{"formula": "TlNi2Fe2", "sg": "No. 166", "xc": "optB86b-vdW", "remark": "another spin order may be lower", "magnetic moment [μB/formula unit]": 6.11}
{"formula": "Co4LaKAs4", "sg": "No. 123", "xc": "r2SCAN meta-GGA", "remark": "the magnetic order is undecided", "magnetic moment per formula unit [μB]": 0.00}
{"formula": "Pd2Cu3Hg2", "sg": "I4mm", "xc": "r2SCAN meta-GGA", "net moment [μB/formula unit]": 0.00}
{"formula": "PdK2S2", "sg": "No. 71", "xc": "r2SCAN meta-GGA", "net magnetic moment [μB/formula unit]": 0.00}
{"formula": "L12 PtNi3", "sg": "No. 221", "xc": "DFT-LDA", "total spin moment [μB per formula unit]": 2.39}
{"formula": "NbCrF6", "sg": "No. 123", "xc": "r2SCAN meta-GGA", "magnetic moment [μB per formula unit]": 1.59}
{"formula": "PtPS", "sg": "Pbcn", "xc": "rev-vdW-DF2", "magnetic moment [μB per formula unit]": 0.00}
{"formula": "Sc5Si3", "sg": "P63/mcm", "xc": "r2SCAN meta-GGA", "total magnetic moment [μB per formula unit]": 0.00}
{"formula": "Ni6MgSi6", "sg": "No. 191", "xc": "r2SCAN meta-GGA", "magnetic moment per formula unit [μB]": 0.00}
{"formula": "Al8ThSr3", "sg": "No. 51", "xc": "r2SCAN meta-GGA", "total magnetization [μB per formula unit]": 0.00}
{"formula": "TaFeY4O10", "sg": "No. 6", "xc": "r²SCAN+U", "net magnetic moment [μB/formula unit]": 0.00}
{"formula": "Cr5CsS8", "sg": "No. 12", "xc": "r2SCAN meta-GGA", "magnetic moment [μB per formula unit]": 0.00}
{"formula": "EuIrPt", "sg": "Imma", "xc": "DFT (PBEsol)", "net moment per formula unit [μB]": 6.64}
{"formula": "magnesium nitride (Mg3N2)", "sg": "No. 206", "xc": "r2SCAN meta-GGA", "magnetic moment [μB per formula unit]": 0.00}
{"formula": "Pa3Sb4", "sg": "No. 220", "xc": "DFT (PBEsol)", "total magnetization per formula unit [μB]": 0.00}
{"formula": "tolbachite (cupric chloride)", "sg": "No. 12", "xc": "vdW-DF2", "total magnetic moment [μB per formula unit]": 0.00}
{"formula": "Ca2NaBr5", "sg": "No. 63", "xc": "HSE06 hybrid DFT", "total spin moment [μB/formula unit]": 0.00}
{"formula": "Mo15Cs2S19", "sg": "No. 167", "xc": "r2SCAN meta-GGA", "net moment [μB/formula unit]": 0.00}
{"formula": "AgTc2Ti3", "sg": "No. 123", "xc": "r²SCAN+rVV10", "total magnetic moment [μB per formula unit]": 0.00}
{"formula": "LiC5", "sg": "No. 12", "xc": "r2SCAN meta-GGA", "total magnetization [μB per formula unit]": 0.00}
{"formula": "Fe2CaSiO6", "sg": "No. 9", "xc": "PBE+U", "total spin moment per formula unit [μB]": 0.00}
{"formula": "Fe6GaSi", "sg": "P-6m2", "xc": "r²SCAN-L", "remark": "another spin order may be lower", "net moment per formula unit [μB]": 13.20}
{"formula": "TaCrPt6", "sg": "P-6m2", "xc": "r2SCAN meta-GGA", "remark": "doubtful: two programs disagree under PBEsol; another spin order may be lower", "net moment per formula unit [μB]": 3.40}
{"formula": "Ge3SiO8", "sg": "No. 154", "xc": "r2SCAN meta-GGA", "total magnetic moment [μB per formula unit]": 0.00}